Calculated properties

Q: What does r2SCAN+U and HSE06 give for Ba<sub>2</sub>FeSbO<sub>6</sub> (Fm-3m, No. 225)?
A: The ε<sub>s</sub> is 23.